First-principles data

formula & symmetry & system & theory & remark & result \\
\hline
In$_{3}$Te$_{4}$ & R$\bar{3}$m & +0.5% biaxial strain in the (0001) plane & r²SCAN+D3(BJ) & - & lowest optical phonon at the zone centre (negative if imaginary) 17.53 cm⁻¹ \\
ZnAl$_{2}$SeS$_{3}$ & P1 & conduction-band electrons & HSE06 + SOC & - & highest power factor over relaxation time (300 K) 8.1 ×10¹⁰ W/(m K² s); highest power factor over relaxation time (600 K) 27 ×10¹⁰ W/(m K² s); highest power factor over relaxation time (900 K) 53 ×10¹⁰ W/(m K² s) \\
guanine (C5H5N5O) & P21/c & - & r²SCAN+rVV10 & - & mean Bader charge (C) 1.14 e; mean Bader charge (H) 0.44 e; mean Bader charge (O) -1.26 e; mean Bader charge (N) -1.33 e \\
Ga$_{2}$GeSe & I$\bar{4}$2d & temperature: 300 & HSE06 & - & lattice thermal conductivity along c at 300 K by the Boltzmann equation in HSE06 8.86 W/(m K) \\
Co2(OH)3Br & C2/m & - & r²SCAN+U and HSE06 & - & static dielectric constant 5.9 \\
In$_{4}$GaPSb$_{4}$ & Imm2 & - & SevenNet-0 (machine-learned potential) & - & formation energy -0.12 eV/atom \\
TiCoBi & F$\bar{4}$3m & - & r2SCAN & - & bulk over shear modulus 2.18; longitudinal sound speed 4.73 km/s; transverse sound speed 2.52 km/s; mean sound speed 2.82 km/s; Debye temperature 321 K; minimum lattice thermal conductivity 0.80 W/(m K) \\
Ba$_{3}$Y$_{2}$O$_{6}$ & I4/mmm & point defect O$_\text{i}$ & HSE06 & further charges may be stable & transition level above valence band (0/-2) 1.20 eV; transition level below conduction band (0/-2) 2.78 eV \\
YMgZnIn & F$\bar{4}$3m & - & r2SCAN & - & permittivity at 633 nm (ε1) 7.1; permittivity at 633 nm (ε2) 26 \\
lithium chlorite (LiClO$_{2}$) & P4$_{2}$/ncm & - & r²SCAN+rVV10 & - & hole mass (in the ab plane) 3.2 m_e \\
Tl2SnTeS2 & Cmcm & - & r²SCAN+rVV10 & - & shear modulus 12 GPa; Young's modulus 31 GPa \\
Fe$_{6}$AlGe & P4/mmm & - & HSE06 & - & lowest optical phonon at the zone centre (negative if imaginary) 123.2 cm⁻¹ \\
Zn$_{7}$P$_{10}$ & Fdd2 & - & r2SCAN & - & strongest infrared line 220 cm-1; strongest infrared line's intensity 422 km/mol; total infrared intensity 3855 km/mol; highest polar longitudinal frequency 496 cm-1 \\
La2RhPt6B & R-3m & - & r2SCAN & - & resistivity times mean free path along worst axis 15.8 ×10⁻¹⁶ Ω m² \\
Na2NiRh2S6 & C2/m & - & r²SCAN shifted to the HSE06 gap & - & theoretical onset above band gap 0.17 eV; onset of direct absorption at 10 per μm 1.63 eV; direct absorption at 589 nm 40 per μm; efficiency of an ideal solar cell 0.5 μm thick by direct absorption 26.9 % \\
CaPt$_{3}$O$_{6}$ & Cmmm & - & r2SCAN & - & elastic constant (C11) 363 GPa; elastic constant (C12) 181 GPa; elastic constant (C13) 120 GPa; elastic constant (C22) 330 GPa; elastic constant (C23) 138 GPa; elastic constant (C33) 310 GPa \\